Ag2GeS3 in Cmc21 was studied in the Wannier-Mott model (on r²SCAN's masses and permittivity) (remark: by the Wannier-Mott model), where its computed excitonic binding energy entering the optical bandgap equals 0.03 eV.